| crystal | symmetry | case | method | result |
|---|---|---|---|---|
| Na3BS3 | C2/c | hole-type charge carriers | r²SCAN+SOC | thermopower at 900 K for a doping level of 1e+18 cm⁻³ 813 μV/K; thermopower at 900 K for a doping level of 1e+19 cm⁻³ 615 μV/K; thermopower at 900 K for a doping level of 1e+20 cm⁻³ 416 μV/K; thermopower at 900 K for a doping level of 1e+21 cm⁻³ 216 μV/K |
| As5P3 | P1 | - | HSEsol | calculated energy band gap 0.25 eV |